intermetallic BaSr2Pd2 (P4/mbm) was studied in DFT (r2SCAN), where its cell volume V equals 313.4 Å³ and its number of formula units Z equals 2.
Within DFT (r2SCAN), intermetallic Ta3Nb3Sn2 (Amm2) is found to have a cell volume V of 298.6 Å³, a number of atoms in the cell of 16 and a volume per atom of 18.66 Å³.
intermetallic Hf3CoNi2Al3 (P-62m) was studied in vdW-DF3-opt2, where its cell volume V (Z = 1) equals 137.4 Å³.
PbHgSSe (R3m) was studied in rev-vdW-DF2, where its cell volume V (hexagonal axes) equals 386.2 Å³ and its number of formula units Z equals 3.
Within MACE-MPA-0 (machine-learned potential), D022 MoNi3 is found to have a cell volume V (Z = 2) of 96.09 Å³.
Co8RuGe8Te7 (P1) was studied in r2SCANh, where its cell volume V (24 atoms) equals 416.6 Å³.
Within DFT (r2SCAN), L12 Pd3Sn (Pm-3m) is found to have a cell volume V of 64.07 Å³, a number of atoms in the cell of 4 and a volume per atom of 16.02 Å³.
the tantalum niobium nitride TaNb2N3 (P2_1/m) was studied in DFT (r2SCAN), where its cell volume V (Z = 2) equals 128.8 Å³.
scandium mononitride (ScN) (P-6m2) was studied in vdW-DF2, where its cell volume V (2 atoms) equals 24.73 Å³.
CsNaTa2O6 (P4/mmm) was studied in SevenNet-l3i5+D3(BJ) (machine-learned potential), where its cell volume V equals 131.8 Å³, its number of atoms in the cell equals 10 and its volume per atom equals 13.18 Å³.
Within DFT (r2SCAN), cubic tin monotelluride is found to have a cell volume V of 258.7 Å³ and a number of formula units Z of 4.
aluminium niobate (AlNbO4) (I4_1md) was studied in PET-MAD-S 1.6 (machine-learned potential), where its cell volume V (Z = 4) equals 247.7 Å³ and its volume per atom equals 10.32 Å³.
Within r2SCAN+D4, C2N4S2 (P21/c) is found to have a cell volume V (Z = 2) of 262.7 Å³.
Eu2(CN2)Cl2 (C2/m) was studied in DFT-PBE, where its cell volume V (14 atoms) equals 292.9 Å³.
AuPAs (P213) was studied in SOGGA, where its cell volume V equals 219.5 Å³ and its number of formula units Z equals 4.
the cobalt germanide Co8Ge (Pmmn) was studied in DFT (r2SCAN), where its cell volume V equals 200.9 Å³, its number of atoms in the cell equals 18 and its volume per atom equals 11.16 Å³.
the magnesium palladium silicide Mg2Pd3Si (Cmmm) was studied in DFT (r2SCAN), where its cell volume V equals 361.0 Å³, its number of formula units Z equals 4 and its volume per atom equals 15.04 Å³.
Within r2SCANh, lithium aluminum disulfide (LiAlS2) (I-42d) is found to have a cell volume V (Z = 8) of 644.2 Å³.
Within r2SCAN+U, Sr7Cu16MnO24 (C2) is found to have a cell volume V of 1244 Å³ and a number of formula units Z of 2.
Within DFT (r2SCAN), Sr2CuNiCoFeN4 (P-1) is found to have a cell volume V (Z = 2) of 297.2 Å³ and a volume per atom of 14.86 Å³.
Tl3V5O14 (P31m) was studied in r2SCAN+U+rVV10, where its cell volume V equals 323.0 Å³ and its number of atoms in the cell equals 22.
Cu3TaTe2S2 (Cmm2) was studied in HSEsol, where its cell volume V (Z = 2) equals 371.4 Å³.
intermetallic Ni3CdZn2Al12 (I4/mcm) was studied in DFT (r2SCAN), where its cell volume V equals 1117 Å³, its number of atoms in the cell equals 72 and its volume per atom equals 15.51 Å³.
Within MACE-MPA-0 (machine-learned potential), CaSnN2O8 (C2/m) is found to have a cell volume V (24 atoms) of 286.8 Å³.